cubic O4SnW | DFT-r2SCAN (remark: signs depend on the cell's orientation) | electrons' part of the Pockels coefficient (r41): -0.05 pm/V
CoAsS [Pca21] | DFT-r2SCAN (remark: signs depend on the cell's orientation) | electrons' part of the Pockels coefficient (r33): 0.65 pm/V | electrons' part of the Pockels coefficient (r23): 0.23 pm/V | electrons' part of the Pockels coefficient (r42): 0.23 pm/V | electrons' part of the Pockels coefficient (r13): 0.01 pm/V | electrons' part of the Pockels coefficient (r51): 0.01 pm/V
orthorhombic BiGaS5Sr2 [Cmc21, No. 36] | r2SCAN and r2SCAN+rVV10 (remark: signs depend on the cell's orientation) | electrons' part of the Pockels coefficient (r51): 0.29 pm/V | electrons' part of the Pockels coefficient (r23): -0.71 pm/V | electrons' part of the Pockels coefficient (r33): -0.46 pm/V | electrons' part of the Pockels coefficient (r13): 0.24 pm/V | electrons' part of the Pockels coefficient (r42): -0.75 pm/V
hexagonal Cl2H12Sr7 [P-6, No. 174] | DFT-r2SCAN (remark: signs depend on the cell's orientation) | electrons' part of the Pockels coefficient (r11): -0.16 pm/V | electrons' part of the Pockels coefficient (r22): -0.10 pm/V